DFT results

Calculations on FrCuO (Cmcm) with r²SCAN+rVV10 shifted to the HSE06 gap yield a n_a(589 nm) of 1.94, a refractive index along the b axis at 589 nm of 2.02 and a n (E ∥ c, λ = 589 nm) of 2.71. With r²SCAN shifted to the HSE06 gap, we obtain for Sr2BiSbO6 (C2/m) a refractive index along the b axis at 589 nm of 2.15, a refractive index at 589 nm for light polarized at 5° to a of 2.16 and an index of refraction at 589 nm almost perpendicular to the ab-plane of 2.20. Calculations on PdAuF5 (P-1) with r²SCAN shifted to the HSE06 gap yield a refractive index at 589 nm for light polarized at 58° to a of 2.05, a refractive index at 589 nm at 35° to the c axis of 2.62 and a n (λ = 589 nm, E at 37° to b) of 2.77. Calculations on UCl2F2 (C2/m) with r²SCAN+rVV10 shifted to the HSE06 gap yield a refractive index at 589 nm at 35° to the c axis of 1.69, a refractive index at 589 nm for light polarized at 44° to a of 1.75 and a refractive index along the b axis at 589 nm of 1.87. With r²SCAN+rVV10 shifted to the HSE06 gap, we obtain for C8H24Cl2N4 (P2_1/c) a refractive index along the b axis at 589 nm of 1.60, a refractive index (589 nm, nearly ⊥ bc plane) of 1.60 and a refractive index at 589 nm at 5° to the c axis of 1.62. With r²SCAN shifted to the HSE06 gap, we obtain for K2CeCuF8 (P-1) a refractive index at 589 nm for light polarized at 38° to a of 1.51, a n (λ = 589 nm, E at 41° to b) of 1.57 and an index of refraction at 589 nm almost perpendicular to the ab-plane of 1.64. With r²SCAN shifted to the HSE06 gap, we obtain for Ca4PdO6 (R-3c) a n(E ⊥ c) at 589 nm of 2.19 and a n (E ∥ c, λ = 589 nm) of 2.23. Calculations on Cs3LaBi2Se6 (C2/m) with r²SCAN shifted to the HSE06 gap+SOC yield a n(589 nm, E ⊥ ab) of 3.08, a refractive index along the b axis at 589 nm of 3.63 and a n_a(589 nm) of 3.64. Calculations on Ag3InF6 (P2_1/c) with r²SCAN shifted to the HSE06 gap yield a refractive index at 589 nm for light polarized at 59° to a of 1.68, a refractive index along the b axis at 589 nm of 1.70 and a refractive index at 589 nm at 27° to the c axis of 1.70. Calculations on KPbAsF6 (P3) with r²SCAN+rVV10 shifted to the HSE06 gap yield a n(E ⊥ c) at 589 nm of 1.70 and a n (E ∥ c, λ = 589 nm) of 1.65. Calculations on YCl2 (R3m) with r²SCAN+rVV10 shifted to the HSE06 gap yield a n(E ⊥ c) at 589 nm of 2.99 and a n (E ∥ c, λ = 589 nm) of 2.01. Calculations on Tl2SeI2Br4 (I4/m) with r²SCAN+rVV10 shifted to the HSE06 gap yield a n(E ⊥ c) at 589 nm of 3.00 and a n (E ∥ c, λ = 589 nm) of 3.75.